Simulation summary

CuCdInS₃ [Cm, No. 8] / LDA (VWN) / calculated bandgap energy 0.0 eV